| Formula | Space group | System | Functional | Result |
|---|---|---|---|---|
| InBiS<sub>3</sub> | P2<sub>1</sub>/m, no. 11 | - | r2SCAN+rVV10 shifted to the HSE06 gap | n(589 nm) at 21° from the a axis 3.27; refractive index along the b axis at 589 nm 3.44; principal refractive index at 589 nm (axis inclined 18° to c) 3.65 |
| CaBaSiS<sub>4</sub> | P2<sub>1</sub>/m, no. 11 | (10-1) face, Ca termination above 3 S, from the bulk band edges | r2SCAN+rVV10 | surface ionisation energy 4.83 eV |